First-principles data

Within r²SCAN, monoclinic MnRb2S6Sc2 [C2/m] is found to have a Curie–Weiss temperature of 27 K.